Sc3Mg2Pd3 (Immm); DFT (r2SCAN); electric field gradient V_zz at Mg -0.77 ×10²¹ V/m²; asymmetry parameter of the electric field gradient at Mg 0.46; size of the Mg NMR quadrupolar coupling C_Q 3.70 MHz; highest ν_NQR(Mg) 1.07 MHz
Al2VO4(OH)3 (C2/m, no. 12); DFT (r2SCAN); electric field gradient V_zz at V 2.40 ×10²¹ V/m²; asymmetry parameter of the electric field gradient at V 0.39; size of the V NMR quadrupolar coupling C_Q 3.02 MHz; highest ν_NQR(V) 0.637 MHz